First-principles data

Rb2MgCdF6 (space group Fm-3m) by r²SCAN -> pressure derivative of the band gap 62.0 meV/GPa, computed volume deformation potential of the band gap a_V -4.41 eV, computed hydrostatic deformation potential of the lowest direct gap (dE/d ln V) -4.41 eV, inverse volume compressibility 71.0 GPa
Y2Pd4InSn3 (space group P-4m2) by r²SCAN -> computed band gap with SOC 0.00 eV
Sc2SeS (space group P63/mmc) by r²SCAN (remark: metallic, and in good metals electrons carry most of the heat) -> electronic thermal conductivity from the Wiedemann–Franz law at 300 K 17 W/(m·K), ratio of bulk modulus to shear modulus 1.69, longitudinal sound velocity 6.33 km s⁻¹, transverse elastic wave velocity v_t 3.64 km s⁻¹, Debye sound velocity v_D 4.04 km s⁻¹, Debye temperature T_D 452 K, κ_min 1.1 W/(m·K)
YFe2O6 (space group P-31m) by SCAN+rVV10 -> max. atomic spin moment m_s 1.917 Bohr magnetons